| crystal | space group | system | theory | remark | result | experiment |
|---|---|---|---|---|---|---|
| Zr5TiO6 | P-6 | - | r2SCAN meta-GGA | - | density ρ 6.681 g cm⁻³; average nearest-neighbor distance 2.167 Å; cell parameter a 5.237 Å; cell parameter along the c axis 6.279 Å; mean interatomic distance between titanium and its 3 nearest neighbouring atoms 2.194 Å; mean interatomic distance between zirconium and its 3 nearest neighbouring atoms 2.201 Å | - |
| gamma-GaSe | #160 | - | r2SCAN+rVV10 | - | electron occupation of the 4s subshell per gallium atom 1.1; DOS-weighted average of E − E_VBM over occupied Ga 4s states -6.90 eV; electron occupation of the 4p subshell per gallium atom 1.8; electron occupation of the 4p subshell per selenium atom 4.4; DOS-weighted average of E − E_VBM over occupied Se 4p states -3.31 eV | - |
| trigonal CaB₂O₃F₂ | #157 | - | WC | - | hole eff. mass (directional harmonic avg.) 1.652 m0 | - |
| L10 AuCu | P4/mmm | Ca substituting for Cu, 1 in 16 | r2SCAN+SOC | doubtful: it includes the strain energy of another functional's geometry | substitutional energy -0.6 eV | - |
| tetragonal rubidium potassium selenide RbKSe | #131 | - | PET-OMAD-S+D3(BJ) (machine-learned potential) | without LO-TO splitting | top zone-centre optical mode 130 cm^-1 | - |
| tetragonal Ni₃Zn intermetallic | #139 | - | MS1 | - | theoretical bandgap 0.0 eV | - |
| orthorhombic magnesium cadmium zinc telluride MgCd₂Zn₂Te₅ | #44 | - | DFT (PBEsol) | doubtful | average electronic part of the relative permittivity 8.200; long-wavelength refractive index n_∞ averaged over polarisation directions 2.864 | - |
| monoclinic Pb₃V₄O₃F₁₉ | #9 | - | HSE06 hybrid DFT | - | maximum absolute local magnetic moment on V (atomic-sphere integration) 0.77 μB | - |
| orthorhombic Be₂Ag₄SiGeSe₈ | #38 | - | DFT-LDA | doubtful: it includes the strain energy of another functional's geometry | enthalpy of formation -0.3 eV/atom | - |
| melonite (NiTe₂) | - | - | r2SCAN meta-GGA | - | cell parameter a 3.861 Å; cell parameter along the c axis 5.430 Å | a = 3.869, c = 5.308 Å (melonite, cadmium iodide type) |
| MgNiFeRuO6 | R3 | - | r2SCAN+U | - | maximum atomic magnetic moment μ_max 3.83 μB; spontaneous magnetization 0.00 T; energy of the lowest non-ferromagnetic order relative to the ferromagnetic state -138.8 meV per magnetic atom | - |
| cubic terbium rhodium antimonide Tb₄Rh₇Sb₆ | #229 | - | r2SCAN meta-GGA | - | temperature coefficient of resistivity at room temperature 0.35 % per K; electrical resistivity at 77 K 17 μΩ·cm; 8 nm wire resistivity at room temperature along the best of three axes 110 μΩ·cm; 300 K current-weighted mean free path of conduction electrons 3.0 nm; Drude momentum relaxation time at room temperature 8.5 fs; electron thermal conductivity k_e at room temperature (WF law) 8.4 W/m-K | - |
| diamond-cubic C | - | migration of the Te_C–V_C pair, neutral | r2SCAN meta-GGA | r2SCAN's barrier changed by -0.51 eV from the smaller supercell to the larger, so it may not be converged in the cell's size | barrier to long-range migration in three dimensions 10.74 eV | - |
| cubic molybdenum hydride MoH₂ | #225 | - | r2SCAN meta-GGA | - | electrical resistivity at 300 K 22 μΩ·cm | - |
| tetragonal calcium iridium phosphide CaIrP | #109 | - | r2SCAN meta-GGA | - | ρλ along the worst axis 41.5 ×10⁻¹⁶ Ω m² | - |
| hexagonal barium copper oxide BaCuO₂ | #194 | - | r2SCAN meta-GGA | - | magnetic moment per atom 0.2 μB per atom | - |